Computed values

When P on S's site in Bi3In4S10 [P-1] (site 2i at 0.37 0.52 0.9, in the growth that favours it most) is calculated with r²SCAN with HSE06 band edges, the formation energy with Fermi level in mid gap is 0.52 eV.
We ran r2SCAN on Ta2WRh [P4/mmm, no. 123] and found that its unscreened plasma energy of free electrons is 5.15 eV, its least unscreened plasma energy over polarisations is 4.97 eV, its lowest plasmon is 16.19 eV, its sunlight absorbed by an opaque piece is 37 %, its daylight through a 10 nm film is 11 % and its width of hyperbolic range is 0.00 eV.
When CrZn5 [Cmmm] is calculated with r2SCAN, the volume is 14 Å³/atom.
We ran r2SCAN on Ca3Ir2Si4 [C2/m, no. 12] and found that its states at the Fermi level is 0.44 per eV per atom.
We ran PBEsol on CrO3 [Pm-3m, no. 221] (remark: not the ground state) and found that its density is 5.212 g/cm³, its mean distance to the nearest neighbour is 2.242 Å, its lattice constant a is 3.170 Å and its mean distance from the O site to its 12 nearest neighbours is 2.242 Å. When CrO3 (Ama2) is measured, the density is 2.74 g/cm³.
When CdHg6Se5Te2 [R3m, no. 160] is calculated with PBEsol, the lowest optical phonon at the zone centre (negative if imaginary) is 13.95 cm⁻¹.
When NaBiSeTe [R3m, no. 160] is calculated with PET-MAD-S 1.6+D3(BJ) (machine-learned potential), the shear modulus (Hill average) is 20.56 GPa, the Young's modulus (Hill average) is 51.36 GPa, the elastic constant C11 is 68.46 GPa, the elastic constant C12 is 20.32 GPa, the elastic constant C13 is 21.64 GPa and the elastic constant C33 is 47.22 GPa.
When SrIr2In9 [P6/mmm, no. 191] is calculated with r2SCAN, the bulk modulus is 69 GPa.
We ran PBE on carobbiite (KF) and found that its bulk modulus is 29 GPa. In experiments on it, the bulk modulus is 30.89 GPa (rock salt, 300 K, isothermal, from single-crystal constants, ultrasonic pulse).
When Li on Cd's site in Mg2CdTe3 [Cc] is calculated with r²SCAN+rVV10 with HSE06 band edges (remark: further charges may be stable), the transition level above valence band (0/-1) is 0.56 eV and the transition level below conduction band (0/-1) is 2.15 eV.
When the point defect Sc_{Ca} in SrCaNI [R3m, no. 160] (substitution level 1/7) is calculated with r²SCAN+D3(BJ) (remark: doubtful: the moment doesn't fit the electron count, so bands are partly filled on this k-mesh), the net spin moment of the cell is 0.544 μB and the largest spin moment on one atom is 0.024 μB.
We ran r2SCAN on Zn2AuGaTe4 [I-42m] (temperature: 300) and found that its lattice thermal conductivity along c at 300 K by the Boltzmann equation in r2SCAN is 1.31 W/(m K).
When SrAg2O2 [I41/amd, no. 141] is calculated with HSE06, the electronic permittivity is 4.98, the refractive index is 2.23, the birefringence is 0.054, the reflectance below the gap is 0.145 and the electronic polarisability is 11.4 Å³ per formula unit.
When the point defect Br_{O} in non-crystalline O66.67Zr33.33 (site average, EF = 0 at the valence band edge, reference phases: solid Br2, O2 molecule) is calculated with r2SCAN (remark: the same calculation in HSE06 failed its lab check; a learned potential made the glass), the formation energy (charge +1) is 1.40 eV, the formation energy (charge 0) is 5.05 eV and the formation energy (charge -1) is 8.71 eV.
When Tutton salt Tl2Ni(SO4)2·6H2O is calculated with r²SCAN+U, the isochoric specific heat at 298 K is 0.540 J/(g K).
When MgIrZnSi [P-6m2, no. 187] is calculated with r2SCAN, the states at Fermi level with spin-orbit coupling is 0.17 per eV per atom and the cohesive energy with spin-orbit coupling is 4.12 eV/atom.
We ran r²SCAN with HSE06 band edges on the point defect Sb_{Ge} in BaGe4O9 [P321, no. 150] (Wyck. 1a, frac. coords. 0 0 0) and found that its unpaired electrons (charge +1) is 0.00, its unpaired electrons (charge 0) is 1 and its unpaired electrons (charge -1) is 0.00.
When Sr2Pd4Ge3Sb [P-4m2] is calculated with r2SCAN, the plasma frequency is 4.53 eV, the rms Fermi velocity is 6.08 ×10⁵ m/s, the resistivity times mean free path is 15.2 ×10⁻¹⁶ Ω m², the lowest plasma frequency is 2.62 eV, the highest plasma frequency is 5.23 eV and the resistivity times mean free path along best axis is 11.3 ×10⁻¹⁶ Ω m².
When Fe3Ni7 [C2/m, no. 12] is calculated with r2SCAN, the elastic constant (C11) is 342 GPa, the elastic constant (C12) is 168 GPa, the elastic constant (C13) is 105 GPa, the elastic constant (C22) is 279 GPa, the elastic constant (C23) is 167 GPa and the elastic constant (C33) is 355 GPa.
When alpha-Bi (uniaxial [1-100] strain of +3%, laterally clamped) is calculated with PBEsol, the density of states within about 0.2 eV of the Fermi level is 0.102 states/eV per atom, the energy relative to the unstrained cell is 7.146 meV/atom and the uniaxial stress, positive in tension is 2.157 GPa.
We ran r2SCAN on CeMo6S8 [R-3, no. 148] (for T = 600 K) and found that its cubic forces at classical thermal displacements percent of harmonic is 20, its four phonon percent of heat carrying phonons scattering is 15 and its tunnelling percent of conductivity is 10.
When Ag2ZrF8 [P-3m1] is calculated with r2SCAN, the mean Bader charge (Ag) is 1.32 e, the mean Bader charge (Zr) is 2.89 e and the mean Bader charge (F) is -0.69 e.
When Cs3Mn2Cl2F5 [I4/mmm, no. 139] is calculated with r²SCAN+U, the electron density of states mass is 0.47 m_e, the effective density of conduction states at 300 K is 8.2e+18 per cm³, the distance to the next conduction band of its spin is 0.50 eV, the hole mass is 27 m_e, the hole density of states mass is 18 m_e and the effective density of valence states at 300 K is 1.9e+21 per cm³.
When a (20-1)-oriented X2-Lu2SiO5 surface [C2/c, no. 15] (top layer O, then O, from the bulk band edges) is calculated with HSE06, the surface ionization energy is 7.6 eV.